DFT results

[DFT-r2SCAN] wurtz-stannite AgCd₂GaS₄: mean linear CTE at 300 K = 6.8 10⁻⁶/K, average linear thermal expansion coefficient between 300 and 1000 K = 7.5 10⁻⁶/K, αL (full QHA, 300 K) = 7.0 10⁻⁶/K, average Gruneisen parameter at 300 K = 0.77, thermal pressure coefficient γV at 300 K = 1.2 MPa/K, volumetric expansion from zero-point vibrations relative to the static lattice = 0.47 % of volume
[r2SCAN+rVV10] cubic Cd₄Se₃Te in P-43m: mean linear CTE at 300 K = 3.7 10⁻⁶/K, average linear thermal expansion coefficient between 300 and 1000 K = 4.0 10⁻⁶/K, αL (full QHA, 300 K) = 3.8 10⁻⁶/K, average Gruneisen parameter at 300 K = 0.41, thermal pressure coefficient γV at 300 K = 0.55 MPa/K, volumetric expansion from zero-point vibrations relative to the static lattice = 0.29 % of volume
[DFT-r2SCAN] Ag2Al2Se3S in C2: mean linear CTE at 300 K = 6.3 10⁻⁶/K, average linear thermal expansion coefficient between 300 and 1000 K = 7.0 10⁻⁶/K, αL (full QHA, 300 K) = 6.5 10⁻⁶/K, average Gruneisen parameter at 300 K = 0.66, thermal pressure coefficient γV at 300 K = 1.1 MPa/K, volumetric expansion from zero-point vibrations relative to the static lattice = 0.45 % of volume